## cubic MnRhTe in F-43m, No. 216
r2SCAN+rVV10 results
cell volume V (12 atoms): 228.4 Å³

## rhombohedral caesium trifluoride in R-3m, No. 166
r2SCAN+rVV10 results
volume of the unit cell (hexagonal axes): 222.0 Å³
number of formula units Z: 3

## triclinic MnB11S12O54 in P1, No. 1
r2SCAN+rVV10 results
conventional cell volume (Z = 1): 842.4 Å³

## triclinic LiWF6 in P-1, No. 2
r2SCAN+U results
volume of the conventional unit cell: 102.7 Å³
number of atoms in the cell: 8

## trigonal InAl5As3Sb3 in P3m1, No. 156
r2SCAN-L results
cell volume (Z = 1): 323.8 Å³

## Pd2Au5AgHg in Cm
PET-OMAD-S (machine-learned potential) results
conventional cell volume (Z = 2): 299.0 Å³

## cubic VFeSb
WC results
volume of the conventional unit cell (12 atoms): 188.1 Å³

## monoclinic Cu2MgTiO4 in C2/m, No. 12
r2SCAN meta-GGA results
cell volume: 181.0 Å³
number of formula units Z: 2

## rhombohedral La15BiGa16O48 in R32, No. 155
HSE06 hybrid DFT results
conventional cell volume (hexagonal axes, 240 atoms): 2815 Å³

## Ca2Ta2O7 in Fd-3m
B3LYP+SOC results
volume of the unit cell: 1160 Å³
number of atoms in the cell: 88

## tetragonal AlPd6Te in P4/mmm, No. 123
PET-OMat-S (machine-learned potential) results
conventional cell volume: 127.5 Å³
number of atoms in the cell: 8

## triclinic AgInSnTe3Se in P1, No. 1
DFT (PBEsol) results
cell volume V (7 atoms): 221.9 Å³
volume per atom: 31.70 Å³